| Compound | Space group | Theory | Result |
|---|---|---|---|
| Zn6SSe4Te | P3m1 | r2SCAN+rVV10 | volume of the conventional unit cell 274.0 Å³; number of formula units Z 1 |
| NiRuHfSi₂ | I4̄m2 | rVV10 | unit cell volume 147.5 Å³; number of atoms in the cell 10 |